Formula	Space group	Theory	Remark	Result
Zr2NiGe2	C2/m	r²SCAN	-	unit cell volume (Z = 4) 337.2 Å³; volume per atom 16.86 Å³
FeNiB	Pnma	r²SCAN	-	unit cell volume (Z = 4) 108.4 Å³; volume per atom 9.030 Å³
MgIrRuCoC	Pmmm	OFR2	-	conventional cell volume (5 atoms) 61.20 Å³
SnZrMoSe6	P3m1	rev-vdW-DF2	-	volume of the conventional unit cell 213.2 Å³; number of formula units Z 1
C15 LaRu2	Fd-3m	r²SCAN	-	conventional cell volume (Z = 8) 452.2 Å³
V5InC2	Immm	r2SCAN+D3(BJ)	-	cell volume V (Z = 2) 189.2 Å³; volume per atom 11.83 Å³
Rb3TaSe2Po2	Fmm2	r²SCAN	-	volume of the conventional unit cell (32 atoms) 1343 Å³
DyMn2GeSi	I4mm	HSE	doubtful	cell volume (Z = 2) 184.0 Å³
Sc3BeB5	R32	r2SCAN+rVV10	-	cell volume (hexagonal axes, 27 atoms) 285.1 Å³; volume per atom 10.56 Å³
Ni4N (tetranickel nitride)	Pm-3m	LAK	-	cell volume V (Z = 1) 53.63 Å³
Y5Ni3	P63/mcm	r²SCAN	-	unit cell volume (Z = 2) 361.3 Å³; volume per atom 22.58 Å³
Si2CGe	R3m	SevenNet-l3i5 (machine-learned potential)	doubtful: it relaxed to a cell whose proportions differ from the given one's by over 8%	unit cell volume (hexagonal axes, 12 atoms) 181.7 Å³; volume per atom 15.15 Å³
PdAu5	Cmmm	EAM (force field)	-	cell volume V 199.1 Å³; number of formula units Z 2
Ga2Al2SiGeO10	P1	MACE-MPA-0 (machine-learned potential)	-	cell volume 385.1 Å³; number of formula units Z 2
WTi2S5Te	P3m1	LDA	-	volume of the conventional unit cell 164.6 Å³; number of formula units Z 1
LuAuO2	P63/mmc	mBEEF	-	unit cell volume (8 atoms) 126.7 Å³
La4Cu6MnS10	P-1	PBE+D3	D3 may have made this false	cell volume V 390.8 Å³; number of atoms in the cell 21; volume per atom 18.61 Å³
LiRuIn2	Fm-3m	r2SCAN+rVV10	-	volume of the conventional unit cell 267.4 Å³; number of formula units Z 4
SrCeH6	R-3m	GGA-PBEsol	-	volume of the unit cell (hexagonal axes) 238.3 Å³; number of atoms in the cell 24; volume per atom 9.930 Å³
NaHgSc2Te4	P4/mmm	GGA-PBE	-	unit cell volume 222.8 Å³; number of formula units Z 1
Na2PbGeSe4	Cm	r2SCAN+rVV10+SOC	-	cell volume V (Z = 2) 397.4 Å³; volume per atom 24.84 Å³
CrAu2	Pnma	GGA-PBEsol	-	unit cell volume (Z = 4) 193.0 Å³
ZrNbAlC	P-6m2	r²SCAN	-	unit cell volume (8 atoms) 126.3 Å³
Rb2KNbO4	I-42m	SevenNet-l3i5+D3(BJ) (machine-learned potential)	-	volume of the conventional unit cell (16 atoms) 375.6 Å³